- ordered Rb0.5K0.5C (P-1, no. 2): PBEsol configurational energy (Pmmn ordering taken as zero) 21.48 meV/atom